| Formula | Symmetry | Functional | Volume of the unit cell (8 atoms) [Å³] |
|---|---|---|---|
| Ga₂NI | P6̄m2 | rVV10 | 181.2 |